DFT-HSE06 run on ZrAuAl (P6̄m2, hexagonal) finished: lowest optical phonon at the zone centre (negative if imaginary) = 94.81 cm⁻¹
PET-OMAD-S (machine-learned potential) run on Ba₂SrCaS₄ (P2/m, monoclinic), uniaxially strained by +2.25% along [100], zero transverse strain finished: lowest optical phonon at the zone centre (negative if imaginary) = 63.84 cm⁻¹
DFT-PBEsol run on HfTiPd₂Ge₄ (P4mm, tetragonal) finished: lowest optical phonon at the zone centre (negative if imaginary) = 83.91 cm⁻¹
DFT-r2SCAN run on Au₂SnSb (R3̄m, rhombohedral), +1.5% equibiaxial strain in (112̄0), other strain components zero finished: lowest optical phonon at the zone centre (negative if imaginary) = 70.29 cm⁻¹